Computed values

HSE06 predicts that hexagonal LaZn3N3 (P6_3/mmc) has a unit cell volume of 187.2 Å³ and a number of atoms in the cell of 14. r2SCAN gives rhombohedral MgCdS2 (R3m) a unit cell volume (hexagonal axes) of 287.8 Å³, a number of formula units Z of 3 and a volume per atom of 23.98 Å³. SevenNet-l3i5 (machine-learned potential) predicts that tetragonal Sr2Pd (I4/mmm) has a unit cell volume (6 atoms) of 211.3 Å³. rev-vdW-DF2 predicts that FePS3 (C2/m) (remark: not the ground state) has a unit cell volume (20 atoms) of 375.8 Å³. r2SCAN+SOC predicts that tetragonal Sr2P (I4_1/amd) has a unit cell volume (12 atoms) of 493.1 Å³ and a volume per atom of 41.09 Å³. PBE predicts that hexagonal Ni3Pd (P-6m2) has a unit cell volume of 48.97 Å³, a number of atoms in the cell of 4 and a volume per atom of 12.24 Å³. LDA gives orthorhombic WMo3C4 (Pmm2) a unit cell volume of 80.57 Å³ and a number of formula units Z of 1. r2SCAN+rVV10 predicts that rhombohedral ordered Mg0.8Cd0.2Se (R3m) has a unit cell volume (hexagonal axes, 30 atoms) of 795.0 Å³. r2SCAN gives CuIn2Se3Br (P1) a unit cell volume of 197.5 Å³ and a number of formula units Z of 1. r2SCAN gives monoclinic ZrTi3O8 (Pm) a unit cell volume of 145.2 Å³ and a number of formula units Z of 1. PBE predicts that trigonal IrRh2Al3 (P-3m1) has a unit cell volume (6 atoms) of 81.55 Å³. r2SCAN predicts that tetragonal Mn4TlP3 (P4/mmm) has a unit cell volume of 157.7 Å³, a number of formula units Z of 1 and a volume per atom of 19.71 Å³. r2SCAN+rVV10 gives monoclinic K4CrP2Br2 (P2/m) a unit cell volume (18 atoms) of 585.2 Å³. EAM (force field) predicts that rhombohedral Pt4Ag3 (R3) has a unit cell volume (hexagonal axes, 21 atoms) of 318.5 Å³ and a volume per atom of 15.17 Å³. r2SCAN gives tetragonal Ti5Zn4Ga (P4/mmm) a unit cell volume (Z = 1) of 152.2 Å³. r2SCAN+rVV10 predicts that pyrite-type GeO2 has a unit cell volume of 102.8 Å³ and a number of atoms in the cell of 12. r2SCAN predicts that LiBa2AgAs2 (P-6m2) has a unit cell volume (6 atoms) of 165.3 Å³. r2SCAN+U+rVV10 gives monoclinic BiMnO2Cl (P2_1/m) a unit cell volume of 177.2 Å³, a number of atoms in the cell of 10 and a volume per atom of 17.72 Å³. r2SCAN+rVV10 predicts that monoclinic Sc4GaTe3 (P2/c) has a unit cell volume (Z = 2) of 389.8 Å³. r2SCAN+rVV10 predicts that tetradymite-type Bi2TeSe2 has a unit cell volume (hexagonal axes) of 464.1 Å³ and a number of formula units Z of 3. PBEsol+U gives cubic LiAg3TiS4 (P-43m) a unit cell volume of 201.5 Å³ and a number of atoms in the cell of 9. r2SCAN predicts that tetragonal Li2BeSiO4 (I-42m) has a unit cell volume of 137.6 Å³ and a number of atoms in the cell of 16. PBE gives tetragonal LuAg4 (I4/m) a unit cell volume (Z = 2) of 192.1 Å³. r2SCAN gives K2HgF5 (C2/c) a unit cell volume (32 atoms) of 592.0 Å³ and a volume per atom of 18.50 Å³. PBE predicts that Mg5Se2Te3 (R3m) has a unit cell volume (hexagonal axes) of 938.6 Å³, a number of formula units Z of 3 and a volume per atom of 31.29 Å³. r2SCANh+SOC gives Ba2LuBiO6 (Fm-3m) a unit cell volume of 615.6 Å³ and a number of formula units Z of 4. PBEsol gives tetragonal Zr4CoPt (I422) a unit cell volume (Z = 2) of 224.4 Å³ and a volume per atom of 18.70 Å³. PET-OMAD-S (machine-learned potential) gives cubic Cs2AgBiBr6 a unit cell volume of 1400 Å³, a number of formula units Z of 4 and a volume per atom of 35.00 Å³. r2SCAN+D3(BJ) gives Ge3N4 (P31c) a unit cell volume (Z = 4) of 344.5 Å³ and a volume per atom of 12.30 Å³. r2SCAN gives tetragonal ScRh4Al3 (I4/mmm) a unit cell volume of 223.8 Å³ and a number of formula units Z of 2. PBE+D3(BJ) gives monoclinic HfPtS4 (P2/m) a unit cell volume (Z = 1) of 118.9 Å³. r2SCAN predicts that tetragonal La2DyAg (I4/mmm) has a unit cell volume of 497.6 Å³, a number of atoms in the cell of 16 and a volume per atom of 31.10 Å³.